Calculated properties

formula; symmetry; functional; result
C10H2F4; P21/c, No. 14; r²SCAN+rVV10; "elastic stiffness constant C11 26.4 GPa; elastic stiffness constant C12 11.1 GPa; elastic stiffness constant C13 13.9 GPa; elastic stiffness constant C22 20.1 GPa; elastic stiffness constant C23 11.6 GPa; elastic stiffness constant C33 13.7 GPa"
SrNi3(CO3)4; R32, No. 155; r²SCAN+U and HSE06; "elastic stiffness constant C11 231 GPa; elastic stiffness constant C12 127 GPa; elastic stiffness constant C13 80.9 GPa; elastic stiffness constant C33 136 GPa; elastic stiffness constant C44 39.1 GPa; elastic stiffness constant C14 22.8 GPa"
MgAg4Ga; P4/mmm, No. 123; r²SCAN; "elastic stiffness constant C11 112 GPa; elastic stiffness constant C12 58.7 GPa; elastic stiffness constant C13 84.2 GPa; elastic stiffness constant C33 86.8 GPa; elastic stiffness constant C44 38.7 GPa; elastic stiffness constant C66 29.9 GPa"
Ti4MoPd3; P4/mmm, No. 123; r²SCAN; "elastic stiffness constant C11 202 GPa; elastic stiffness constant C12 150 GPa; elastic stiffness constant C13 145 GPa; elastic stiffness constant C33 178 GPa; elastic stiffness constant C44 42.7 GPa; elastic stiffness constant C66 44.0 GPa"
monoclinic zirconium oxide; P21/c, No. 14; r²SCAN; "elastic stiffness constant C11 320 GPa; elastic stiffness constant C12 175 GPa; elastic stiffness constant C13 88.1 GPa; elastic stiffness constant C22 397 GPa; elastic stiffness constant C23 165 GPa; elastic stiffness constant C33 249 GPa"
BaSeS2; C2/c, No. 15; r²SCAN+rVV10; "elastic stiffness constant C44 12.7 GPa; elastic stiffness constant C55 14.9 GPa; elastic stiffness constant C66 15.6 GPa; elastic stiffness constant C15 12.8 GPa; elastic stiffness constant C25 15.6 GPa; elastic stiffness constant C35 8.9 GPa"
Na4TeO5; P-1, No. 2; r²SCAN; "elastic stiffness constant C44 43.7 GPa; elastic stiffness constant C55 43.2 GPa; elastic stiffness constant C66 35.1 GPa; elastic stiffness constant C14 0.9 GPa; elastic stiffness constant C15 -3.2 GPa; elastic stiffness constant C16 -1.6 GPa"
C16H20N4O4; P-1, No. 2; r²SCAN+rVV10; "elastic stiffness constant C44 2.6 GPa; elastic stiffness constant C55 11.2 GPa; elastic stiffness constant C66 3.9 GPa; elastic stiffness constant C14 -3.0 GPa; elastic stiffness constant C15 -6.6 GPa; elastic stiffness constant C16 2.3 GPa"
Zr4Co2Zn5; P2/m, No. 10; r²SCAN; "elastic stiffness constant C11 169 GPa; elastic stiffness constant C12 75.9 GPa; elastic stiffness constant C13 80.2 GPa; elastic stiffness constant C22 128 GPa; elastic stiffness constant C23 87.5 GPa; elastic stiffness constant C33 176 GPa"
C8H5BrO4; P-1, No. 2; r²SCAN+rVV10; "elastic stiffness constant C11 33.1 GPa; elastic stiffness constant C12 15.7 GPa; elastic stiffness constant C13 26.4 GPa; elastic stiffness constant C22 36.9 GPa; elastic stiffness constant C23 17.4 GPa; elastic stiffness constant C33 36.1 GPa"
RbY(SeO3)2; Pnma, No. 62; r²SCAN; "elastic stiffness constant C11 28.2 GPa; elastic stiffness constant C12 22.7 GPa; elastic stiffness constant C13 17.2 GPa; elastic stiffness constant C22 115 GPa; elastic stiffness constant C23 28.6 GPa; elastic stiffness constant C33 29.6 GPa"
Mg7Rh3; C2/m; r²SCAN; "elastic stiffness constant C11 126 GPa; elastic stiffness constant C12 63.3 GPa; elastic stiffness constant C13 43.4 GPa; elastic stiffness constant C22 132 GPa; elastic stiffness constant C23 38.2 GPa; elastic stiffness constant C33 129 GPa"